First-principles data

With r²SCAN, we obtain for Sc8As3Te4S (R-3m) an energy above hull of 45 meV/atom, a cohesive energy of 4.86 eV/atom, a states at Fermi level of 0.44 per eV per atom, an unenhanced Sommerfeld coefficient of 16.5 mJ/(mol K²), a density of 5.19 g/cm³ and a formation energy with spin-orbit coupling of -1.550 eV/atom.